Simulation summary

## Fe15GaAl4 (P4/mmm)
r2SCAN meta-GGA results
remark: metallic, and in good metals electrons carry most of the heat
Pugh's ratio B/G: 3.62
longitudinal wave velocity: 5.79 km/s
speed of sound (transverse waves): 2.60 km/s
mean sound speed: 2.93 km/s
characteristic Debye temperature Θ: 381 K
glass limit of κ_lat: 1.2 W m-1 K-1

## La2NiS (Cmcm), (0 0 1) surface, 4.1 Å thick layer
DFT (PBEsol) results
γ_surf: 1.1 J/m2

## Rb2TcClF5 (I4mm)
HSE06 hybrid DFT results
calculated direct band gap: 4.25 eV

## La2Pt2SbP (P3m1)
r2SCAN meta-GGA results
σ_abs/V for a small spherical nanoparticle in water at λ = 400–700 nm: 13 μm²/μm³
σ_abs/V for a small spherical nanoparticle in water at λ = 700–1350 nm: 5.4 μm²/μm³

## HfZrPt (Pnma)
r2SCAN meta-GGA results
calculated band gap in the presence of spin-orbit coupling: 0.00 eV

## InAl2Sb3 (Cc), H(i) center, growth conditions giving the lowest defect formation energy
r²SCAN+rVV10 with HSE06 band edges results
charge-state +1 formation energy (E_F at the VB maximum): 1.39 eV
charge-state -1 formation energy (E_F at the VB maximum): 2.46 eV

## GdCu8Mg3Si4PTe3Se12 (Pm)
r2SCAN meta-GGA results
remark: the magnetic order is undecided
largest local moment: 6.97 μ_B
magnetisation μ_0M: 0.11 T
min(E_non-FM) − E_FM: -3 meV per magnetic atom

## Sr5Bi3 (P63/mcm)
r²SCAN+rVV10 results
normalized volume derivative of the magnetic moment, (V/M)(dM/dV): -0.15
inverse volume compressibility: 29.5 GPa

## Mg2CdZnSe4 (I-42m), Zn(Mg) center, growth conditions giving the lowest defect formation energy
r²SCAN+rVV10 with HSE06 band edges results
charge-state +2 formation energy (E_F at the VB maximum): 0.54 eV
charge-state 0 formation energy (E_F at the VB maximum): 0.02 eV

## Ba2LaF8 (Immm)
r2SCAN meta-GGA results
F 2p electron count per atom (filled states): 5.6
barycentre of the filled part of the F 2p band referenced to the Fermi energy: -1.40 eV

## Co3Ni2 (P4132)
r2SCAN meta-GGA results
largest local moment: 2.03 μ_B
magnetisation μ_0M: 1.50 T
abs((N_↑ − N_↓)/(N_↑ + N_↓)) at E_F: 75 %
min(E_non-FM) − E_FM: 164 meV per magnetic atom
measured: Ni0.4Co0.6 (alloy, fcc, Fm-3m): saturation magnetisation 1.4 T

## ScMn6Sn2Ge4 (P6/mmm)
r2SCAN meta-GGA results
density of states at the Fermi energy including spin-orbit interaction: 0.37 per eV per atom

## BaCrPuN4 (P-1)
r2SCAN meta-GGA results
unsigned on-site spin magnetic moment (Pu, w/ SOC): 3.45 μ_B
total spin moment M_spin with spin–orbit coupling (SOC): 3.85 μB per formula unit

## K3VO3S (P21/m), Ba(K) center, Wyckoff position 2e at (0.26, 0.25, 0.5)
r²SCAN with HSE06 band edges results
remark: further charges may be stable
number of singly occupied orbitals in the +1 charge state: 0.00
number of singly occupied orbitals in the 0 charge state: 1

## Sc4Ru3Fe (I4/mmm), (1 0 0) surface, 8.9 Å thick layer
HSE06 hybrid DFT results
remark: doubtful
spin polarization near the Fermi level: -9.99 %

## amorphous Sb16Te57S27
r²SCAN+rVV10 results
remark: a learned potential made the glass
ρ: 5.10 g/cm³

## BeHg2Zn2Se5 (I-4m2)
r2SCAN meta-GGA results
calculated minimum direct band gap: 0.842 eV

## MgV4O9 (P4/n), at 300 K
r²SCAN+U results
50% thermal conductivity accumulation frequency: 236 cm^-1
90% thermal conductivity accumulation frequency: 614 cm^-1

## K2FeMo2O8·2H2O (P-1)
r²SCAN+U shifted to the HSE06 gap results
refractive index n for 589 nm light polarised at 19° to the c axis: 1.83
refractive index at 589 nm in a direction 37° from the b axis: 1.90
index of refraction at 589 nm along a principal axis tilted 23° from a: 1.92

## AgAuS (P21/m)
r²SCAN + spin-orbit coupling results
remark: The undoped crystal's own electrons and holes change the coefficient by 10 μV/K or more up to 10¹⁸ per cm³ at 600 K and up to 10¹⁹ at 900 K, and the second set's often at heavier doping and lower temperature too. Those values, of which some even have their sign reversed, hang on the gap, and on giving electrons and holes the same relaxation time. r2SCAN usually makes a gap too narrow. HSE06 gives these bands a gap of 0.75 eV
σ_3/τ (undoped, 300 K): 0.00025 ×10¹⁸ per Ω m s
σ_3/τ (undoped, 600 K): 0.029 ×10¹⁸ per Ω m s
σ_3/τ (undoped, 900 K): 0.19 ×10¹⁸ per Ω m s

## YCuW2O8 (P-1), Mg(Y) center
DD-RSH-CAM results
remark: further charges may be stable
(0/−1) level relative to the valence band maximum: 2.25 eV
(0/−1) level's depth below the conduction band minimum: 1.22 eV

## Rb2AuI (P4/mmm)
PET-OMat-S (machine-learned potential) results
stiffness matrix element C44: 4.16 GPa
Poisson's ratio (Voigt–Reuss–Hill average): 0.270
isotropic aggregate V_P: 1.938 km/s
polycrystalline transverse sound velocity: 1.087 km/s
Θ_D (elastic): 104.0 K

## Tl3Y2PuSe6 (C2/m)
HSE06 hybrid DFT results
calculated bandgap energy: 1.8 eV

## TiPtAu (P4/nmm)
HSE06 hybrid DFT results
lowest ω_opt(Γ) (< 0 if imaginary): 66.61 cm^-1